hexagonal FeGa₂Si (P6₃/mmc), biaxial ε∥ = -1.2%, (0001) plane / r²SCAN / calculated energy gap: 0.00 eV
GdV₀.₃₇₅Ti₀.₆₂₅O₃ (Pnma), random alloy / r²SCAN+U / site-averaged size of the atomic-sphere spin moment on gadolinium: 6.82 Bohr magnetons / site-averaged size of the atomic-sphere spin moment on titanium: 0.34 Bohr magnetons / site-averaged size of the atomic-sphere spin moment on vanadium: 2.02 Bohr magnetons